Compound; Space group; Method; Remark; Magnetization M [μB/atom]
Sr2MgMoO6; I4/m, tetragonal; r2SCAN+U; -; 0.00
MnTiO3; Cmcm, orthorhombic; r2SCAN+U; -; 0.00
OsRuFe2P4; Pm, monoclinic; LDA; -; 0.03
Pr2UN3; C2/m, monoclinic; r2SCAN+rVV10; 4f moments left out; 0.00
Zr5Ir3Au7; Imm2, orthorhombic; r²SCAN; -; 0.00
CaMn2Ge2; Fmmm, orthorhombic; r²SCAN; -; 1.53
Ca6N3I2Br; P-3m1, trigonal; r²SCAN; -; 0.00
Ti3Ni2Ir; Cmmm, orthorhombic; r²SCAN; -; 0.00